DFT results

| Compound | Space group | Functional | Remark | Result |
|---|---|---|---|---|
| HgZn$_3$Se$_2$Te$_2$ | Pmm2 | PBEsol | - | volume of the conventional unit cell 213.3 Å³; number of formula units Z 1; volume per atom 26.66 Å³ |
| LuFe$_2$O$_4$ | R$\bar{3}$m | revPBE+D3 | D3 may have made this false | volume of the conventional unit cell (hexagonal axes) 255.2 Å³; number of atoms in the cell 21; volume per atom 12.15 Å³ |
| NaSr2LaSe4 | Cmmm | r2SCAN | - | volume of the conventional unit cell 480.0 Å³; number of atoms in the cell 16 |
| RaAlO6I | P312 | LDA | - | volume of the conventional unit cell (Z = 1) 130.2 Å³; volume per atom 14.47 Å³ |
| BaCa$_2$Sb$_2$ | Cmc2$_1$ | PET-OMat-S (machine-learned potential) | - | volume of the conventional unit cell 742.3 Å³; number of atoms in the cell 20 |
| Sn$_2$Pb$_2$SSe$_3$ | R3m | HSE06 | - | volume of the conventional unit cell (hexagonal axes) 666.4 Å³; number of formula units Z 3 |
| PbO$_2$ | Pnma | PBEsol | - | volume of the conventional unit cell 160.1 Å³; number of atoms in the cell 12; volume per atom 13.34 Å³ |
| Hf3Ti2Ga3 | P63/mcm | PET-OMAD-S (machine-learned potential) | - | volume of the conventional unit cell (16 atoms) 283.3 Å³ |